MgRu2O6 (P42/mnm), at 300 K
functional: r2SCAN
lattice thermal conductivity κ_L: 21 W/(m·K)
isotopically pure κ_ph: 21 W/(m·K)
lattice thermal conductivity at a grain size of 100 nm: 11 W/(m·K)
phonon thermal diffusivity: 7.2 mm²/s
C_V: 2.85 MJ/(m³ K)
C_v-weighted anharmonic phonon linewidth as % of frequency: 1.1